[r2SCAN] TaGe₂ (P6₂22), (0001) surface, top layer TaGe₂, then TaGe₂: surface relaxation Δz of the outer Ta atoms (relative to the slab center, outward positive) = -0.13 Å, surface relaxation Δz of the outer Ge atoms (relative to the slab center, outward positive) = 0.24 Å
[r2SCAN] scheelite-type RbReO₄, (112) surface, top layer O, then O and O: surface relaxation Δz of the outer O atoms (relative to the slab center, outward positive) = -0.04 Å